Calculated properties

1. Pb2TeI2 (space group R-3m): r²SCAN+rVV10 lowest q = 0 optical phonon frequency ν_opt (minus sign if imaginary) 39.62 cm⁻¹
2. potassium lead antimonide (KPbSb) (space group P6₃mc): PET-MAD-S 1.6+D3(BJ) (machine-learned potential) lowest q = 0 optical phonon frequency ν_opt (minus sign if imaginary) 33.16 cm⁻¹, orientation-averaged phonon thermal conductivity at 300 K 1.856 W/(m·K), phonon thermal conductivity perpendicular to the c-axis at 300 K 2.127 W/(m·K), κph ∥ c at 300 K 1.315 W/(m·K), mean κ_lat of the monoisotopic crystal at T = 300 K 1.860 W/(m·K)
3. intermetallic VRu₂ (space group Immm), using the VNi₂ cell parameters: MACE-MPA-0 (machine-learned potential) lowest q = 0 optical phonon frequency ν_opt (minus sign if imaginary) 152.9 cm⁻¹
4. calcium lanthanum silver telluride (CaLaAgTe₃) (space group P2₁/m): r²SCAN lowest q = 0 optical phonon frequency ν_opt (minus sign if imaginary) 36.51 cm⁻¹, orientation-averaged phonon thermal conductivity at 300 K 1.215 W/(m·K), mean κ_lat of the monoisotopic crystal at T = 300 K 1.224 W/(m·K)
5. intermetallic TiIrPdCu (space group F4̄3m): PBEsol lowest q = 0 optical phonon frequency ν_opt (minus sign if imaginary) 150.7 cm⁻¹
6. zircon-type hafnium silicate, +1% [001] uniaxial strain: HSE06 lowest q = 0 optical phonon frequency ν_opt (minus sign if imaginary) 148.9 cm⁻¹
7. intermetallic Mg₆ZnGa (space group Pm3̄): PBEsol lowest q = 0 optical phonon frequency ν_opt (minus sign if imaginary) 78.98 cm⁻¹, electron-phonon coupling strength λ 0.421, 300 K electron mean free path 9.533 nm
8. copper molybdenum bromide (Cu₂MoBr₆) (space group R3̄), +1.2% (0001) biaxial strain: r²SCAN+D3(BJ) lowest q = 0 optical phonon frequency ν_opt (minus sign if imaginary) 46.01 cm⁻¹
9. yttrium lutetium oxide (YLuO₃) (space group Pnma), +3% (001) biaxial strain: PBEsol lowest q = 0 optical phonon frequency ν_opt (minus sign if imaginary) 56.74 cm⁻¹, direction-averaged optical dielectric constant 4.518, mean long-wavelength refractive index 2.126
10. ordered Mg₀.₂Hg₀.₈Se₀.₈Te₀.₂ (space group I4̄m2), +3.6% (001) biaxial strain: PBEsol lowest q = 0 optical phonon frequency ν_opt (minus sign if imaginary) 18.44 cm⁻¹
11. ordered Rb₀.₂₅K₀.₅Na₀.₂₅Br (space group P2/m): HSE06 lowest q = 0 optical phonon frequency ν_opt (minus sign if imaginary) 38.07 cm⁻¹
12. SnGeO4 (space group Pmmm), +4.5% uniaxial strain along [100], other dimensions held: r²SCAN lowest q = 0 optical phonon frequency ν_opt (minus sign if imaginary) 93.96 cm⁻¹
13. Pt3Cu5 (space group R-3m): PET-OMAD-S (machine-learned potential) lowest q = 0 optical phonon frequency ν_opt (minus sign if imaginary) 67.02 cm⁻¹
14. intermetallic Co₈Mn₃FeGa₄ (space group Pm3̄m): PBEsol lowest q = 0 optical phonon frequency ν_opt (minus sign if imaginary) 114.3 cm⁻¹
15. magnesium lead sulfide (MgPb₂S₃) (space group Immm): PET-OMat-S (machine-learned potential) lowest q = 0 optical phonon frequency ν_opt (minus sign if imaginary) -100.2 cm⁻¹
16. ordered Cd₀.₆Mg₀.₄S₀.₂Se₀.₈ (space group R3m): PBEsol lowest q = 0 optical phonon frequency ν_opt (minus sign if imaginary) 26.56 cm⁻¹
17. rocksalt titanium carbide, +1.5% [001] uniaxial strain: MEAM (force field) lowest q = 0 optical phonon frequency ν_opt (minus sign if imaginary) 666.9 cm⁻¹
18. cesium silver hafnium fluoride (CsAgHfF₆) (space group P312), [11̄00], [112̄0] shear strain component = +6.75%: PET-OMat-S (machine-learned potential) lowest q = 0 optical phonon frequency ν_opt (minus sign if imaginary) 28.57 cm⁻¹
19. GeSi6C (space group R3m), +2.4% uniaxial strain along [1-100]: PBEsol lowest q = 0 optical phonon frequency ν_opt (minus sign if imaginary) 82.45 cm⁻¹
20. zirconium platinum oxide (ZrPt₂O₆) (space group P3̄1m): PET-OMat-S (machine-learned potential) lowest q = 0 optical phonon frequency ν_opt (minus sign if imaginary) 149.8 cm⁻¹, orientation-averaged phonon thermal conductivity at 300 K 20.84 W/(m·K), phonon thermal conductivity perpendicular to the c-axis at 300 K 24.02 W/(m·K), κph ∥ c at 300 K 14.49 W/(m·K), mean κ_lat of the monoisotopic crystal at T = 300 K 21.21 W/(m·K)
21. intermetallic Zr₂Co₂Ni (space group Immm): PET-OMat-S (machine-learned potential) lowest q = 0 optical phonon frequency ν_opt (minus sign if imaginary) 115.8 cm⁻¹
22. AuAsTe4 (space group C2/m), at 3 GPa: PET-OMat-S (machine-learned potential) lowest q = 0 optical phonon frequency ν_opt (minus sign if imaginary) 45.25 cm⁻¹
23. cesium silver rhodium chloride (Cs₂AgRhCl₆) (space group Fm3̄m): r²SCAN lowest q = 0 optical phonon frequency ν_opt (minus sign if imaginary) 55.51 cm⁻¹, birefringence Δn (ne − no) 0.000
24. lanthanum aluminum oxide (La₃AlO) (space group Pm3̄m): PBEsol+D3(BJ) lowest q = 0 optical phonon frequency ν_opt (minus sign if imaginary) 88.95 cm⁻¹
25. ScZn2Al (space group P4/mmm): LDA lowest q = 0 optical phonon frequency ν_opt (minus sign if imaginary) 113.8 cm⁻¹
26. hafnium tin oxide (Hf₃SnO₈) (space group I4̄2m), +1.2% (001) biaxial strain: PBEsol lowest q = 0 optical phonon frequency ν_opt (minus sign if imaginary) 55.49 cm⁻¹, direction-averaged optical dielectric constant 5.186, mean long-wavelength refractive index 2.277, birefringence Δn (ne − no) -0.117
27. titanium aluminum silicide (TiAl₂Si) (space group I4/mmm): r²SCAN lowest q = 0 optical phonon frequency ν_opt (minus sign if imaginary) 197.3 cm⁻¹, phonon-limited basal-plane resistivity at 300 K 30.93 μΩ-cm, phonon contribution to the c-axis resistivity at 300 K 25.52 μΩ-cm, electron-phonon coupling strength λ 0.400, 300 K electron mean free path 5.967 nm
28. intermetallic W₃Fe₅ (space group P4/mmm), under 1.5 GPa pressure: r²SCAN lowest q = 0 optical phonon frequency ν_opt (minus sign if imaginary) 82.46 cm⁻¹
29. NbO₂ (niobium dioxide) (space group Pa3̄): MACE-MPA-0 (machine-learned potential) lowest q = 0 optical phonon frequency ν_opt (minus sign if imaginary) -93.50 cm⁻¹
30. Ga₄NPSbAs (space group I4̄): r²SCAN lowest q = 0 optical phonon frequency ν_opt (minus sign if imaginary) 90.39 cm⁻¹
31. Zr6Cr3Ir2Pd (space group Cmmm): SevenNet-0 (machine-learned potential) lowest q = 0 optical phonon frequency ν_opt (minus sign if imaginary) 40.29 cm⁻¹
32. intermetallic VPd (space group Pmma), +1.5% axial strain along [100] at fixed cross-section: HSE12 lowest q = 0 optical phonon frequency ν_opt (minus sign if imaginary) -351.2 cm⁻¹